DFT results

DFT (r2SCAN) gives Ag2 Pd5 Ta1 (No. 139) a shear modulus of 59.3 GPa, an E of 159 GPa, a Poisson's ratio σ of 0.34, a ρ of 12.3 g/cm3, a hydrostatic bulk modulus of 165 GPa and an AU of 0.39.

DFT (r2SCAN) predicts that ThPtSn (F-43m) has a shear modulus of 46 GPa and an E of 122 GPa.

DFT (r2SCAN) predicts that Al1 V11 (No. 71) has a shear modulus of 45.6 GPa, an E of 124 GPa, a Poisson's ratio σ of 0.36, a ρ of 5.94 g/cm3, a hydrostatic bulk modulus of 142 GPa and an AU of 0.18.

DFT (r2SCAN) predicts that Cr1 Sc2 Si2 (No. 12) has a shear modulus of 68.1 GPa, an E of 167 GPa, a Poisson's ratio σ of 0.22, a ρ of 3.75 g/cm3, a hydrostatic bulk modulus of 100 GPa and an AU of 0.33.

DFT (r2SCAN) predicts that Ge4 Ir1 Pd3 Y2 (No. 99) has a shear modulus of 35.2 GPa, an E of 97.3 GPa, a Poisson's ratio σ of 0.38, a ρ of 8.94 g/cm3, a hydrostatic bulk modulus of 136 GPa and an AU of 0.52.

DFT (r2SCAN) gives ordered Ba₀.₇₅Ca₀.₂₅ (No. 71) a shear modulus of 6.6 GPa, an E of 16.2 GPa, a Poisson's ratio σ of 0.23, a ρ of 3.12 g/cm3, a hydrostatic bulk modulus of 10.1 GPa and an AU of 1.8.

DFT (r2SCAN) predicts that Co6 Ge6 Sc1 (No. 189) has a shear modulus of 108 GPa, an E of 268 GPa, a Poisson's ratio σ of 0.24, a ρ of 8.31 g/cm3, a hydrostatic bulk modulus of 171 GPa and an AU of 0.27.

DFT (r2SCAN) predicts that As14 Be13 Mg1 Sr7 (No. 143) has a shear modulus of 48 GPa and an E of 117 GPa.